Calculated properties

Ca2CoTeO6 [No. 14] was studied in r2SCAN+U, where its principal EFG component Vzz at the Ca site equals -2.40 ×10²¹ V/m², its asymmetry parameter of the electric field gradient at Ca equals 0.25, its abs(CQ) for Ca equals 2.37 MHz, its highest nuclear quadrupole resonance frequency of calcium equals 0.504 MHz, its principal EFG component Vzz at the Co site equals 9.40 ×10²¹ V/m² and its asymmetry parameter of the electric field gradient at Co equals 0.15.
Lu2Ni2In [No. 65] was studied in r2SCAN meta-GGA, where its principal EFG component Vzz at the Lu site equals -5.52 ×10²¹ V/m², its asymmetry parameter of the electric field gradient at Lu equals 0.18, its abs(CQ) for Lu equals 466 MHz, its highest nuclear quadrupole resonance frequency of lutetium equals 99.5 MHz, its principal EFG component Vzz at the Ni site equals 5.46 ×10²¹ V/m² and its asymmetry parameter of the electric field gradient at Ni equals 0.56.
LaPoCl [No. 129] was studied in r2SCAN+rVV10, where its principal EFG component Vzz at the Cl site equals 3.92 ×10²¹ V/m², its asymmetry parameter of the electric field gradient at Cl equals 0.00, its abs(CQ) for Cl equals 7.74 MHz and its highest nuclear quadrupole resonance frequency of chlorine equals 3.87 MHz.
Within r2SCAN meta-GGA, Ca3MgAl3Ge2 [No. 189] is found to have a principal EFG component Vzz at the Ge site of -11.1 ×10²¹ V/m², an asymmetry parameter of the electric field gradient at Ge of 0.00, an abs(CQ) for Ge of 52.5 MHz and a highest nuclear quadrupole resonance frequency of germanium of 8.74 MHz.
Within r2SCAN+rVV10, ZrP2S8 [No. 118] is found to have a principal EFG component Vzz at the Zr site of -4.98 ×10²¹ V/m², an asymmetry parameter of the electric field gradient at Zr of 0.10, an abs(CQ) for Zr of 21.2 MHz, a highest nuclear quadrupole resonance frequency of zirconium of 6.35 MHz, a principal EFG component Vzz at the P site of -3.95 ×10²¹ V/m² and an asymmetry parameter of the electric field gradient at P of 0.63.
CrRuRh4 [No. 12] was studied in r2SCAN meta-GGA, where its principal EFG component Vzz at the Cr site equals 0.32 ×10²¹ V/m², its asymmetry parameter of the electric field gradient at Cr equals 0.88, its abs(CQ) for Cr equals 1.15 MHz, its highest nuclear quadrupole resonance frequency of chromium equals 0.644 MHz, its principal EFG component Vzz at the Ru site equals -2.35 ×10²¹ V/m² and its asymmetry parameter of the electric field gradient at Ru equals 0.07.
Within r2SCAN+rVV10, Cs2Tl2CaCl6 [No. 12] is found to have a principal EFG component Vzz at the Ca site of -0.15 ×10²¹ V/m², an asymmetry parameter of the electric field gradient at Ca of 0.45, an abs(CQ) for Ca of 0.148 MHz and a highest nuclear quadrupole resonance frequency of calcium of 0.031 MHz.
Within r2SCAN+U, BiCr2TiO8 [No. 65] is found to have a principal EFG component Vzz at the Bi site of -19.4 ×10²¹ V/m², an asymmetry parameter of the electric field gradient at Bi of 0.98, an abs(CQ) for Bi of 198 MHz, a highest nuclear quadrupole resonance frequency of bismuth of 30.3 MHz, a principal EFG component Vzz at the Cr site of -2.59 ×10²¹ V/m² and an asymmetry parameter of the electric field gradient at Cr of 0.21.
Cs2Ce2CrSe6 [No. 12] was studied in r2SCAN+rVV10, where its principal EFG component Vzz at the Cs site equals -12.6 ×10²¹ V/m², its asymmetry parameter of the electric field gradient at Cs equals 0.21, its abs(CQ) for Cs equals 1.04 MHz, its highest nuclear quadrupole resonance frequency of cesium equals 0.223 MHz, its principal EFG component Vzz at the Cr site equals -1.09 ×10²¹ V/m² and its asymmetry parameter of the electric field gradient at Cr equals 0.39.
NaAuO2 [Cmcm] was studied in r2SCAN meta-GGA, where its principal EFG component Vzz at the Na site equals -0.75 ×10²¹ V/m², its asymmetry parameter of the electric field gradient at Na equals 0.63, its abs(CQ) for Na equals 1.89 MHz, its highest nuclear quadrupole resonance frequency of sodium equals 1.01 MHz, its principal EFG component Vzz at the O site equals -14.9 ×10²¹ V/m² and its asymmetry parameter of the electric field gradient at O equals 0.24.
Within r2SCAN+rVV10, C2H8N2S2Zn2 [No. 61] is found to have a principal EFG component Vzz at the N site of -6.52 ×10²¹ V/m², an asymmetry parameter of the electric field gradient at N of 0.42, an abs(CQ) for N of 3.22 MHz, a highest nuclear quadrupole resonance frequency of nitrogen of 2.75 MHz, a principal EFG component Vzz at the Zn site of 2.04 ×10²¹ V/m² and an asymmetry parameter of the electric field gradient at Zn of 0.29.
Within r2SCAN meta-GGA, MoFe2Pt5 [No. 55] is found to have a principal EFG component Vzz at the Mo site of 2.82 ×10²¹ V/m², an asymmetry parameter of the electric field gradient at Mo of 0.81, an abs(CQ) for Mo of 1.50 MHz, a highest nuclear quadrupole resonance frequency of molybdenum of 0.410 MHz, a principal EFG component Vzz at the Fe site of 2.84 ×10²¹ V/m² and an asymmetry parameter of the electric field gradient at Fe of 0.03.
AuIn3Sn2S8 [No. 160] was studied in r2SCAN meta-GGA, where its principal EFG component Vzz at the In site equals -3.19 ×10²¹ V/m², its asymmetry parameter of the electric field gradient at In equals 0.89, its abs(CQ) for In equals 59.5 MHz and its highest nuclear quadrupole resonance frequency of indium equals 9.25 MHz.
YScZn2 [No. 123] was studied in r2SCAN meta-GGA, where its principal EFG component Vzz at the Zn site equals -0.98 ×10²¹ V/m², its asymmetry parameter of the electric field gradient at Zn equals 0.00, its abs(CQ) for Zn equals 2.89 MHz and its highest nuclear quadrupole resonance frequency of zinc equals 0.866 MHz.
Within r2SCAN meta-GGA, Ca3Ta2O8 [I41/a] is found to have a principal EFG component Vzz at the Ta site of 21.9 ×10²¹ V/m², an asymmetry parameter of the electric field gradient at Ta of 0.41, an abs(CQ) for Ta of 1678 MHz and a highest nuclear quadrupole resonance frequency of tantalum of 353 MHz.
Within r2SCAN+U, MnVF6 [P-1] is found to have a principal EFG component Vzz at the Mn site of -1.34 ×10²¹ V/m², an asymmetry parameter of the electric field gradient at Mn of 0.95, an abs(CQ) for Mn of 10.7 MHz, a highest nuclear quadrupole resonance frequency of manganese of 2.85 MHz, a principal EFG component Vzz at the V site of 10.7 ×10²¹ V/m² and an asymmetry parameter of the electric field gradient at V of 0.12.
PbTa3(PO4)6 [No. 146] was studied in r2SCAN meta-GGA, where its principal EFG component Vzz at the Pb site equals 1.39 ×10²¹ V/m² and its asymmetry parameter of the electric field gradient at Pb equals 0.00.
Sc4AlSnN2 [No. 187] was studied in r2SCAN meta-GGA, where its principal EFG component Vzz at the Al site equals -5.54 ×10²¹ V/m², its asymmetry parameter of the electric field gradient at Al equals 0.00, its abs(CQ) for Al equals 19.6 MHz, its highest nuclear quadrupole resonance frequency of aluminum equals 5.89 MHz, its principal EFG component Vzz at the Sn site equals -32.9 ×10²¹ V/m² and its asymmetry parameter of the electric field gradient at Sn equals 0.00.
Within r2SCAN meta-GGA, Ca2Pd4GaSb3 [No. 115] is found to have a principal EFG component Vzz at the Ca site of 0.78 ×10²¹ V/m², an asymmetry parameter of the electric field gradient at Ca of 0.76, an abs(CQ) for Ca of 0.770 MHz, a highest nuclear quadrupole resonance frequency of calcium of 0.155 MHz, a principal EFG component Vzz at the Ga site of -4.53 ×10²¹ V/m² and an asymmetry parameter of the electric field gradient at Ga of 0.00.
Li3Ni2SbO6 [C2/m] was studied in r2SCAN+U, where its principal EFG component Vzz at the Ni site equals 0.56 ×10²¹ V/m², its asymmetry parameter of the electric field gradient at Ni equals 0.36, its abs(CQ) for Ni equals 2.18 MHz, its highest nuclear quadrupole resonance frequency of nickel equals 1.11 MHz, its principal EFG component Vzz at the Sb site equals -2.55 ×10²¹ V/m² and its asymmetry parameter of the electric field gradient at Sb equals 0.83.
PtB [No. 2] was studied in r2SCAN meta-GGA, where its principal EFG component Vzz at the B site equals 0.84 ×10²¹ V/m², its asymmetry parameter of the electric field gradient at B equals 0.76, its abs(CQ) for B equals 0.828 MHz and its highest nuclear quadrupole resonance frequency of boron equals 0.452 MHz.
Within r2SCAN meta-GGA, Sr2BiIrO6 [R-3] is found to have a principal EFG component Vzz at the Sr site of 4.98 ×10²¹ V/m², an asymmetry parameter of the electric field gradient at Sr of 0.00, an abs(CQ) for Sr of 36.7 MHz, a highest nuclear quadrupole resonance frequency of strontium of 6.12 MHz and an asymmetry parameter of the electric field gradient at Bi of 0.00.
YCo4B4 [P42/n] was studied in r2SCAN meta-GGA, where its principal EFG component Vzz at the Y site equals 12.7 ×10²¹ V/m², its asymmetry parameter of the electric field gradient at Y equals 0.03, its principal EFG component Vzz at the Co site equals 2.06 ×10²¹ V/m², its asymmetry parameter of the electric field gradient at Co equals 0.81, its abs(CQ) for Co equals 20.9 MHz and its highest nuclear quadrupole resonance frequency of cobalt equals 4.17 MHz.
Within r2SCAN+rVV10, In4Sn3Bi2 [No. 12] is found to have a principal EFG component Vzz at the Bi site of -10.9 ×10²¹ V/m², an asymmetry parameter of the electric field gradient at Bi of 0.08, an abs(CQ) for Bi of 111 MHz and a highest nuclear quadrupole resonance frequency of bismuth of 18.5 MHz.